ordered Hf0.5Zr0.5O2 (#7), complex formed by an O vacancy and a Zr vacancy, ordered alloy structure | r2SCAN | metastable double acceptor level (-/2-) above E_v: 0.66 eV | metastable transition level (4-/5-) above E_v: 4.77 eV